According to PET-OMat-S (machine-learned potential), KGeAsCl2 (P-6m2) has a unit-cell volume (5 atoms) of 153.2 Å³.